Formula & Symmetry & System & Theory & E_surf [J m-2] \\
\hline
LaRhBN & P4/nmm & (001)-oriented surface, 14.9 Å film & PET-OMAD-S (machine-learned potential) & 0.6 \\
Ga2O3 & Pbcn & (100) surface & r2SCAN & 1.4 \\
ordered Ba0.5Sr0.5Pb3 & R3m & (01-12)-oriented surface & r2SCAN & 0.5 \\
Ti3Co2Al & P4/mmm & (110) surface, 4.0 Å film & EAM (force field) & 1.5 \\
MnGa & P21 & (001) surface & r2SCAN & 1.0 \\
Rh2AgGa2 & P4/mbm & (100)-oriented surface, 14.2 Å film & PBEsol & 1.9 \\
Mg(OH)F (magnesium hydroxyfluoride) & Pnma & (001)-oriented surface, top layer H, then half a plane of F, O and 2 Mg & r2SCAN & 0.6 \\
Hf2Si & I4/mcm & (100) surface, 6.5 Å film & PBEsol & 2.8 \\